DFT results

At the HSE06 hybrid DFT level, InAl3Sb2As2 (R3m) shows a calculated band gap of 0.34 eV. At the r2SCAN meta-GGA level, SrHfN2 (P4/nmm) shows a convex hull distance ΔE_hull of 0.0 meV per atom, a crystal binding energy relative to isolated atoms of 6.05 eV per atom, a ρ_calc of 7.33 g cm⁻³ and a heat of formation with spin-orbit effects included of -1.615 eV per atom. At the HSE06 hybrid DFT level, Ge on Ga's site next to Hf on Ga's site in β-Ga2O3 (C2/m) (remark: at or just beyond a band edge in HSE06) shows a (2+/0) CTL above the VBM of 4.21 eV and a (2+/0) CTL below the CBM of -0.02 eV. At the DFT (PBEsol) level, BaCoF4 (Cmc21) shows a site-resolved spin magnetic moment of Co of 2.46 Bohr magnetons. Measurements on BaCoF4 (Cmc21) find an ordered moment of 3.4 μB (for Co, 4.7 K).